DFT results

Task: estimate the SG4 result for Ga4P3Bi [P-43m].
Answer: unit cell volume 179.4 Å³ and number of formula units Z 1

Task: estimate the DFT-r2SCAN result for Rh2Ba3O7 [I4/mmm, No. 139].
Answer: volume of the unit cell (24 atoms) 343.7 Å³

Task: estimate the PET-MAD-S 1.6 (machine-learned potential) result for PbCdS2 [P4/mmm, No. 123].
Answer: unit cell volume 94.74 Å³ and number of atoms in the cell 4

Q: What does DFT-PBEsol give for InGaAsSb [R3m, No. 160]?
A: The cell volume (hexagonal axes, 12 atoms) is 340.9 Å³.

Q: What does DFT-PBE give for fcc titanium?
A: The unit cell volume is 69.15 Å³, the number of atoms in the cell is 4 and the volume per atom is 17.29 Å³.

Task: estimate the DFT-PBE result for Fe5Cr3Zr2Hf2 [P63/mmc, No. 194].
Answer: unit cell volume (24 atoms) 348.0 Å³ and volume per atom 14.50 Å³

Task: estimate the PBE+D3(BJ) result for ZnHgS2 [P3m1, No. 156].
Answer: volume of the unit cell 90.05 Å³ and number of formula units Z 1

Task: estimate the PET-OMat-S (machine-learned potential) result for Zn2CdO3 [I-4m2, No. 119].
Answer: unit-cell volume (Z = 2) 165.5 Å³ and volume per atom 13.79 Å³

Q: What does r²SCAN+rVV10 give for green phase CuDy2BaO5?
A: The cell volume V is 484.2 Å³, the number of formula units Z is 4 and the volume per atom is 13.45 Å³.

Task: estimate the DFT-r2SCAN result for Zn2Pt6B [Fm-3m, No. 225].
Answer: conventional cell volume 515.9 Å³ and number of formula units Z 4

Q: What does DFT-r2SCAN give for Cu4Zn2Ge2S4TeSe3 [P1]?
A: The cell volume is 330.8 Å³ and the number of atoms in the cell is 16.

Task: estimate the PET-OMat-S+D3(BJ) (machine-learned potential) result for W4S6TeSe [P1].
Answer: unit-cell volume 227.1 Å³, number of atoms in the cell 12 and volume per atom 18.93 Å³

Task: estimate the r²SCAN+rVV10 result for In2SbAs [Pna21, No. 33].
Answer: volume of the conventional unit cell 1022 Å³ and number of formula units Z 8

Q: What does PET-MAD-S 1.6 (machine-learned potential) give for InAlN2 [P3m1]?
A: The volume of the conventional unit cell is 51.50 Å³, the number of formula units Z is 1 and the volume per atom is 12.87 Å³.

Q: What does DFT-r2SCAN give for Hg3Be2S5 [R3m]?
A: The unit cell volume (hexagonal axes) is 630.7 Å³ and the number of formula units Z is 3.

Q: What does PET-OMAD-S+D3(BJ) (machine-learned potential) give for Li2KSb [R-3m, No. 166]?
A: The cell volume (hexagonal axes, 12 atoms) is 292.3 Å³.

Q: What does r²SCAN+rVV10 give for AuCdRbS2 [Pcca, No. 54]?
A: The volume of the unit cell (Z = 4) is 532.4 Å³ and the volume per atom is 26.62 Å³.

Task: estimate the r²SCAN+D3(BJ)-ATM result for ZnCdMgTeO6 [R3, No. 146].
Answer: cell volume (hexagonal axes) 335.6 Å³ and number of atoms in the cell 30

Task: estimate the DFT-HSE06 result for MnAgAs2O7 [C2, No. 5].
Answer: unit cell volume (Z = 2) 277.2 Å³

Task: estimate the PET-OMat-S (machine-learned potential) result for Zr3W [Immm].
Answer: cell volume V 168.8 Å³, number of atoms in the cell 8 and volume per atom 21.10 Å³

Task: estimate the DFT-PBE result for K3RbSe2Br12 [P-4m2, No. 115].
Answer: volume of the conventional unit cell (18 atoms) 618.2 Å³

Q: What does DFT-HSE06 give for HfCuTlSe3 [Cmcm, No. 63]?
A: The unit cell volume (Z = 4) is 580.1 Å³.

Task: estimate the r²SCAN+rVV10 result for ScLa3Se6 [Cmc21, No. 36].
Answer: volume of the unit cell (Z = 4) 1199 Å³

Q: What does DFT-PBEsol give for TlCuAc2 [P4/mmm, No. 123]?
A: The cell volume V (4 atoms) is 117.8 Å³.